## scrutinyite (lead dioxide)
r2SCAN + spin-orbit coupling results
remark: The undoped crystal's own electrons and holes change the coefficient by 10 μV/K or more up to 10²¹ per cm³ at 300 K, up to 10²¹ at 600 K and up to 10²¹ at 900 K, and the second set's often at heavier doping and lower temperature too. Those values, of which some even have their sign reversed, hang on the overlap, and on giving electrons and holes the same relaxation time. r2SCAN can close a real gap
intrinsic electrical conductivity in the c direction divided by the relaxation time at 300 K: 3.0 ×10¹⁸ per Ω m s
intrinsic electrical conductivity in the c direction divided by the relaxation time at 600 K: 8.0 ×10¹⁸ per Ω m s
intrinsic electrical conductivity in the c direction divided by the relaxation time at 900 K: 14 ×10¹⁸ per Ω m s

## Ba2Sc2Te5 (C2/m, No. 12)
r2SCAN meta-GGA results
calculated smallest direct band-gap energy Eg,dir: 1.17 eV